We ran HSE06 on the (010) Ag$_{2}$HgSiS$_{4}$ surface (space group Pmn2$_{1}$) (Ag$_{2}$S$_{2}$ termination above SiS, from the bulk band edges) and found that its surface ionization potential is 6.0 eV.
We ran MS0 on Ba$_{2}$N$_{6}$IBr (space group Pm) and found that its average electron effective mass is 0.90 m_0.
We ran r2SCAN on a neutral oxygen vacancy defect in Al$_{2}$RuO$_{6}$ (space group P4$_{2}$/mnm) and found that its change in total supercell magnetisation on introducing a vacancy is 1.99 μ_B.
We ran r2SCAN on Mn$_{3}$Fe$_{2}$ (space group R$\bar{3}$m) and found that its worst-axis ρ$_{0λ}$ is 36.1 ×10⁻¹⁶ Ω m².
When Sb$_{4}$S$_{5}$Cl$_{2}$ (space group Pnma) is calculated with r²SCAN+rVV10 shifted to the HSE06 gap, the theoretical excess of the optical onset over the energy gap is 0.41 eV, the direct optical absorption onset E$_{onset}$ at 10 μm⁻¹ is 3.23 eV, the α at 589 nm (direct transitions only) is 0.00 per μm and the ideal solar cell efficiency for a 0.5 μm thick absorber with direct absorption only is 7.3 %.
When InTiSe2 (space group R3m) is calculated with r2SCAN, the unscreened Drude plasma energy is 3.38 eV, the minimum unscreened ħω_p over polarizations is 1.61 eV, the position of the lowest plasmon resonance is 7.42 eV, the percentage of solar radiation absorbed by an opaque slab is 53 %, the daylight transmission at 10 nm thickness is 49 % and the spectral width of the hyperbolic regime is 0.00 eV.
We ran WC on CrVMoN$_{3}$ (space group P3m1) (constrained to the CrVZrN$_{3}$ lattice) (remark: doubtful) and found that its D(E) averaged from about 0.2 eV below to about 0.2 eV above E$_{F}$ is 0.648 states/eV per atom, its near-E$_{F}$ spin polarization is -37.35 % and its largest on-site spin moment is 2.010 μ_B.
When Ra$_{2}$SrF$_{6}$ (space group Immm) is calculated with r2SCAN, the average electron effective mass is 0.46 m_0.
We ran r2SCAN on Y$_{2}$CF$_{2}$ (space group P6$_{3}$mc) (temperature: 300) and found that its maximum directional lattice thermal conductivity at 300 K from the Boltzmann transport equation with r2SCAN is 6.69 W m⁻¹ K⁻¹, its isotopically pure average lattice thermal conductivity at 300 K (r2SCAN, BTE) is 5.05 W m⁻¹ K⁻¹, its proportion of heat-carrying phonon scattering due to four-phonon interactions in an r2SCAN BTE calculation at 300 K is 7.9 %, its phonon MFP at 50% of cumulative κ$_{L}$ at 300 K from the Boltzmann transport equation with r2SCAN is 10.2 nm, its κ$_{L}$ along a at 300 K (BTE, r2SCAN) is 6.69 W m⁻¹ K⁻¹ and its κ$_{lat}$,b (300 K, BTE, r2SCAN) is 6.69 W m⁻¹ K⁻¹.
When a nitrogen vacancy defect in LiBeN (space group P2$_{1}$/c) is calculated with r²SCAN with HSE06 band edges, the luminescence band width at 300 K for capture of an electron by the defect with charge +2 is 0.65 eV.
When Sr2Ni16Ga (space group R3m) is calculated with r2SCAN, the nearest-neighbour Ni–Ga distance is 2.33 Å, the minimum Ni–Ni interatomic distance is 2.37 Å and the nearest-neighbour Sr–Ni distance is 3.00 Å.
When Pd$_{4}$Te (space group P$\bar{4}$2$_{1}$c) is calculated with r2SCAN, the density of states at the Fermi level with spin-orbit coupling is 0.40 per eV per atom.